Calculated properties

La2Pt4In3 in Cmce was studied in r²SCAN, where its shear modulus equals 32 GPa and its elastic modulus (E) equals 88 GPa.
Sr2Zn2Ga in C2/m was studied in r²SCAN, where its shear modulus equals 20.2 GPa, its elastic modulus (E) equals 50.3 GPa, its Poisson coefficient equals 0.25, its ρ_calc equals 4.70 g/cc, its inverse volume compressibility equals 32.2 GPa and its universal anisotropy index A^U equals 0.40.
Within r²SCAN, Ba2Y(BO3)2Cl in P2_1/m is found to have a shear modulus of 32.3 GPa, an elastic modulus (E) of 84.7 GPa, a Poisson coefficient of 0.31, a ρ_calc of 4.47 g/cc, an inverse volume compressibility of 70.9 GPa and a universal anisotropy index A^U of 1.8.
Within r2SCAN+rVV10, MgHg2Se3 in Imm2 is found to have a shear modulus of 13.9 GPa, an elastic modulus (E) of 38.2 GPa, a Poisson coefficient of 0.38, a ρ_calc of 6.56 g/cc, an inverse volume compressibility of 51.9 GPa and a universal anisotropy index A^U of 1.4.
V3WRe5Al in I4/mmm was studied in r²SCAN, where its shear modulus equals 148 GPa and its elastic modulus (E) equals 381 GPa.
L21 Co2TaGa was studied in r²SCAN, where its shear modulus equals 107 GPa and its elastic modulus (E) equals 276 GPa.
NbV2S in Cmcm was studied in r²SCAN, where its shear modulus equals 100 GPa and its elastic modulus (E) equals 258 GPa.
NiRuTaO6 in Cmmm was studied in r2SCAN+U, where its shear modulus equals 91 GPa and its elastic modulus (E) equals 238 GPa.
Within r²SCAN, CdPa2O6 in P-31m (no spin) is found to have a shear modulus of 22.2 GPa and an elastic modulus (E) of 62.2 GPa.
Within r²SCAN, Mg6Ni16Si7 in Fm-3m is found to have a shear modulus of 84.9 GPa, an elastic modulus (E) of 218 GPa, a Poisson coefficient of 0.28, a ρ_calc of 6.05 g/cc, an inverse volume compressibility of 166 GPa and a universal anisotropy index A^U of 0.04.
Zr2TiSe6 in C2/m was studied in r2SCAN+rVV10, where its shear modulus equals 24.1 GPa, its elastic modulus (E) equals 58.8 GPa, its Poisson coefficient equals 0.22, its ρ_calc equals 5.30 g/cc, its inverse volume compressibility equals 29.5 GPa and its universal anisotropy index A^U equals 3.3.
Within r2SCAN+rVV10, SrLa5Te8 in I-4 is found to have a shear modulus of 26.8 GPa, an elastic modulus (E) of 68.7 GPa, a Poisson coefficient of 0.28, a ρ_calc of 6.56 g/cc, an inverse volume compressibility of 52.3 GPa and a universal anisotropy index A^U of 0.25.
CaTiWO6 in P-31c was studied in r²SCAN, where its shear modulus equals 54.3 GPa, its elastic modulus (E) equals 141 GPa, its Poisson coefficient equals 0.30, its ρ_calc equals 5.38 g/cc, its inverse volume compressibility equals 103 GPa and its universal anisotropy index A^U equals 1.2.
Zr4CoNi3 in Pmm2 was studied in r²SCAN, where its shear modulus equals 34.4 GPa, its elastic modulus (E) equals 95.6 GPa, its Poisson coefficient equals 0.39, its ρ_calc equals 7.57 g/cc, its inverse volume compressibility equals 142 GPa and its universal anisotropy index A^U equals 5.9.
La4RhPtTe2 in P2/m was studied in r2SCAN+rVV10, where its shear modulus equals 24.4 GPa, its elastic modulus (E) equals 65.1 GPa, its Poisson coefficient equals 0.33, its ρ_calc equals 7.59 g/cc, its inverse volume compressibility equals 64.6 GPa and its universal anisotropy index A^U equals 0.35.
Within r²SCAN, Th6Mn23-type Y6Fe23 is found to have a shear modulus of 65.6 GPa, an elastic modulus (E) of 166 GPa, a Poisson coefficient of 0.26, a ρ_calc of 6.80 g/cc, an inverse volume compressibility of 117 GPa and a universal anisotropy index A^U of 0.06.
Al2AsSe4 in P4/nnc was studied in r2SCAN+rVV10, where its shear modulus equals 23.5 GPa, its elastic modulus (E) equals 56.1 GPa, its Poisson coefficient equals 0.19, its ρ_calc equals 4.23 g/cc, its inverse volume compressibility equals 28.5 GPa and its universal anisotropy index A^U equals 0.58.
Cu3P11 in Cm was studied in r²SCAN, where its shear modulus equals 54.6 GPa, its elastic modulus (E) equals 131 GPa, its Poisson coefficient equals 0.20, its ρ_calc equals 3.50 g/cc, its inverse volume compressibility equals 72.6 GPa and its universal anisotropy index A^U equals 0.31.
Within r²SCAN, NdPtSi in I4_1md is found to have a shear modulus of 42.5 GPa, an elastic modulus (E) of 115 GPa, a Poisson coefficient of 0.35, a ρ_calc of 9.53 g/cc, an inverse volume compressibility of 122 GPa and a universal anisotropy index A^U of 0.08.
Within GGA-PBEsol, Ni3Sb2Te2 in Cm is found to have a shear modulus of 44 GPa and an elastic modulus (E) of 114.2 GPa.
Within r²SCAN, SrNi4Sb12 in Im-3 is found to have a shear modulus of 31.4 GPa, an elastic modulus (E) of 82.9 GPa, a Poisson coefficient of 0.32, a ρ_calc of 7.39 g/cc, an inverse volume compressibility of 77.4 GPa and a universal anisotropy index A^U of 0.45.
LuPd2Sn in Fm-3m was studied in r²SCAN, where its shear modulus equals 32.5 GPa, its elastic modulus (E) equals 89.8 GPa, its Poisson coefficient equals 0.38, its ρ_calc equals 11.4 g/cc, its inverse volume compressibility equals 128 GPa and its universal anisotropy index A^U equals 0.69.
perovskite ScVO3 was studied in r2SCAN+U+rVV10, where its shear modulus equals 80 GPa and its elastic modulus (E) equals 214 GPa.
Within r²SCAN, Ba3CuSb2O9 in Cmc2_1 is found to have a shear modulus of 62.3 GPa, an elastic modulus (E) of 160 GPa, a Poisson coefficient of 0.28, a ρ_calc of 6.79 g/cc, an inverse volume compressibility of 120 GPa and a universal anisotropy index A^U of 0.38.